Calculated properties

1. trigonal HfZrAsP [P-3m1, No. 164], (11-20) facet, thickness t = 3.7 Å: DFT (PBEsol) workfunction 4.63 eV
2. hexagonal magnesium chromium phosphide (MgCr6P4) [P-6m2, No. 187], (10-10) facet, a half-occupied layer of Mg termination above Cr: DFT (r2SCAN) workfunction 3.68 eV